DFT results

rhombohedral CdAl4Sb4S (R3m) by Meep, on r²SCAN+rVV10 with the gap of HSE06 → metalens zone efficiency at 633 nm 43 %